Computed values

Compound  Functional  Result
Fm-3m LaS(100) on C2/c Pd5B2(100)  r2SCAN+rVV10  shortest distance across the interface 2.52 Å
fcc Ag (100) on top of monoclinic HfO2 (11-1)  r2SCAN+rVV10  shortest distance across the interface 2.20 Å; potential step due to the interface dipole 0.373 eV
tetragonal NbAs (001) on top of orthorhombic RuB2 (001)  r2SCAN+rVV10  shortest distance across the interface 2.28 Å; Φ(NbAs) − Φ(RuB2) 0.707 eV
Fm-3m Cu(100) on Pm-3m CsPbBr3(100)  r2SCAN+rVV10  shortest distance across the interface 2.59 Å; potential step due to the interface dipole 0.261 eV
orthorhombic FeAl3Si2 (001) on top of cubic SrS (100)  r2SCAN+rVV10  shortest distance across the interface 2.28 Å; potential step due to the interface dipole 2.49 eV
P63/mmc AuSn(10-10) on P4mm BaTiO3(100)  r2SCAN+rVV10  shortest distance across the interface 2.13 Å; potential step due to the interface dipole 0.0883 eV
Pnnm PtGe2(110) on F-43m BeS(110)  r2SCAN+rVV10  shortest distance across the interface 2.23 Å; potential step due to the interface dipole -0.380 eV
rock-salt HoS (100) on top of tetragonal K2UO4 (001)  r2SCAN+rVV10  shortest distance across the interface 2.11 Å; potential step due to the interface dipole 0.33 eV
P-6m2 WC(10-10) on Pnma BeAl2O4(010), fit 2  r2SCAN+rVV10  shortest distance across the interface 1.47 Å; potential step due to the interface dipole 1.27 eV
P21/m Pt6Si5(001) on F-43m CdS(110)  r2SCAN+rVV10  shortest distance across the interface 2.15 Å; potential step due to the interface dipole 0.151 eV
hexagonal ZrB2 (11-20) on top of tetragonal ZrO2 (001)  r2SCAN+rVV10  shortest distance across the interface 2.01 Å; potential step due to the interface dipole -0.83 eV